Computed values

ZnTe [P63/mmc]; AM05; unit cell volume (4 atoms): 91.67 Å³; volume per atom: 22.92 Å³
Mg₂Mn₃VS₈ [C2/m]; DFT-r2SCAN; volume of the conventional unit cell (Z = 2): 544.3 Å³
LaTeF [P6₃/mmc]; r²SCAN+rVV10; unit-cell volume (6 atoms): 144.0 Å³; volume per atom: 24.00 Å³
Ba₂YAlO₅ [P2₁/c]; DFT-r2SCAN; cell volume V: 578.9 Å³; number of atoms in the cell: 36
Ru₂O₅ [Cmmm]; DFT-r2SCAN; unit-cell volume: 176.3 Å³; number of formula units Z: 2
CuCdBr₄ [P2₁/c]; r²SCAN+rVV10; conventional cell volume: 318.0 Å³; number of atoms in the cell: 12
ZnCdRh₄O₈ [F4̄3m]; DFT-PBE; cell volume V: 678.9 Å³; number of formula units Z: 4
Si-I; PBE+D3; unit cell volume (8 atoms): 159.4 Å³
Ba2P [I41/amd]; MACE-MPA-0 (machine-learned potential); unit cell volume (12 atoms): 569.9 Å³; volume per atom: 47.49 Å³
SrBiRuO₆ [P3̄1m]; DFT-r2SCAN; cell volume (Z = 2): 268.6 Å³
cubic CdSe [F4̄3m]; SevenNet-l3i5 (machine-learned potential); unit cell volume (Z = 4): 239.5 Å³
Zn2SeTe [P-4m2]; MACE-MPA-0 (machine-learned potential); volume of the conventional unit cell: 107.0 Å³; number of formula units Z: 1